When FeCo4 (I4/m) is calculated with DFT-r2SCAN, the negative of the reaction energy (−ΔEr) with solid S is 1.03 eV per S atom and the first-step mass gain due to S uptake is 29.3 %.

When Fe2Pt5Al (Cmmm) is calculated with DFT-r2SCAN (remark: the crystal is unstable), the negative of the reaction energy (−ΔEr) with solid S is 0.94 eV per S atom.